Computed values

We ran r2SCAN+rVV10 on monolayer HfSeS stacked on monolayer PtTeSe and found that its Eb is 14.3 meV/Å², its interlayer spacing is 3.34 angstrom and its interlayer dipole step is -0.0210 eV.

We ran r2SCAN on Ag2KS3Sb [P-1, No. 2] and found that its pressure coefficient of the band gap dE_g/dP is -33.8 meV/GPa, its calculated volumetric deformation potential of the energy gap is 0.89 eV, its calculated direct band gap deformation potential ∂Eg,dir/∂ln V is 0.90 eV and its bulk modulus is 26.4 GPa.

We ran r2SCAN on MgPd2 [Pnma, No. 62] and found that its resistivity ρ at 300 K is 4.9 μΩ-cm.

We ran r2SCAN+rVV10 on Bi3La6SeTe2 [C2/m, No. 12] and found that its density of states at the Fermi level with spin-orbit coupling is 0.45 per eV per atom.

We ran r2SCAN on a L12 TiZn3(110) slab and found that its E_surf is 1.64 J/m².

When BaCa2SbAs [P4mm] is calculated with r2SCAN, the powder d_eff is 21.1 pm/V, the d_max for E(2ω) ∥ E(ω) is 24.4 pm/V and the Miller δ is 0.149 pm/V.

When BiSBr (bismuth sulfide bromide) [P2_1/m, No. 11] (-1.6% (100) biaxial strain) is calculated with r2SCAN+D3(BJ), the lowest optical phonon frequency at Γ (imaginary shown as negative) is 40.10 cm-1.

We ran r2SCAN on a-SiZrCaBOx (Si:Zr:Ca:B = 54:18:15:13) (remark: a learned potential made the glass) and found that its static relative permittivity is 6.847.

We ran r2SCAN on Sr2AmTaO6 [P21/c] and found that its minimum Ta–O interatomic distance is 2.00 angstrom, its minimum Am–O interatomic distance is 2.31 angstrom and its minimum Sr–O interatomic distance is 2.51 angstrom.

When AgCaO8Se2 [C2/m, No. 12] is calculated with r2SCAN shifted to the HSE06 gap, the zero-frequency electronic refractive index is 1.87, the high-frequency dielectric constant is 3.52, the index of refraction at 589 nm is 2.14, the optical anisotropy Δn in the long-wavelength limit is 0.139, the birefringence at 589 nm is 0.344 and the direct optical absorption onset E_onset at 1 μm⁻¹ is 2.15 eV.

We ran PBEsol+DMFT on FeNiPt [P-6m2, No. 187] and found that its largest long-lived d-shell local moment in the paramagnetic state is 2.600 μB and its largest instantaneous d-shell magnetic moment is 2.812 μB.

We ran r2SCAN on CaRuO3 (calcium ruthenium trioxide) [R-3c, No. 167] and found that its real dielectric function ε1(633 nm) is 5.8 and its imaginary part of the dielectric function at 633 nm is 1.6.

When CaF2(111) (Fm-3m) contacted by Fe(111) (Im-3m) is calculated with r2SCAN+rVV10 with HSE06 band edges (remark: this method failed a lab check: a barrier's change between two metals on one substrate), the n-type Schottky barrier height is 2.96 eV and the p-type Schottky barrier height is 6.53 eV.

When As6Ca4Cu8GeSi [I-42m, No. 121] is calculated with PBEsol, the B0 is 91 GPa.

We ran r2SCAN+rVV10 on amorphous N55Si45 at 3.016 g/cm³ (remark: a learned potential made the glass) and found that its average Born dynamical charge of nitrogen is -2.59 e and its average Born dynamical charge of silicon is 3.16 e.

When ScHfRhGa [P4mm] is calculated with r2SCAN, the maximum ρλ over the transport axes is 15.4 ×10⁻¹⁶ Ω m².